| compound | space group | system | functional | remark | result |
|---|---|---|---|---|---|
| AgCuHgGeS$_{4}$ | I$\bar{4}$ | fluorine-for-sulfur substitution ($\mathrm{F_{S}}$), in the growth environment that most promotes this defect | r²SCAN with HSE06 band edges | - | formation energy E$_{f}$ of the defect with charge +1 for a Fermi level at the top of the valence band 0.14 eV; formation energy E$_{f}$ of the defect with charge 0 for a Fermi level at the top of the valence band 1.17 eV; formation energy E$_{f}$ of the defect with charge -1 for a Fermi level at the top of the valence band 2.63 eV |
| Sr$_{3}$MgPtO$_{6}$ | R$\bar{3}$c | lithium-for-strontium substitution ($\mathrm{Li_{Sr}}$), in the growth environment that most promotes this defect | r²SCAN with HSE06 band edges | further charges may be stable | formation energy E$_{f}$ of the defect with charge 0 for a Fermi level at the top of the valence band 1.65 eV; formation energy E$_{f}$ of the defect with charge -1 for a Fermi level at the top of the valence band 2.52 eV |
| KDyS$_{2}$ | R$\bar{3}$m | potassium monovacancy ($\mathrm{V_{K}}$), in the growth environment that most promotes this defect | r²SCAN+rVV10 with HSE06 band edges | - | formation energy E$_{f}$ of the defect with charge +1 for a Fermi level at the top of the valence band 1.20 eV; formation energy E$_{f}$ of the defect with charge 0 for a Fermi level at the top of the valence band 1.43 eV; formation energy E$_{f}$ of the defect with charge -1 for a Fermi level at the top of the valence band 1.76 eV |
| CdInPS | R3m | tin-for-indium substitution ($\mathrm{Sn_{In}}$), in the growth environment that most promotes this defect | r²SCAN+rVV10 with HSE06 band edges | - | formation energy E$_{f}$ of the defect with charge +1 for a Fermi level at the top of the valence band -0.93 eV; formation energy E$_{f}$ of the defect with charge 0 for a Fermi level at the top of the valence band 0.64 eV |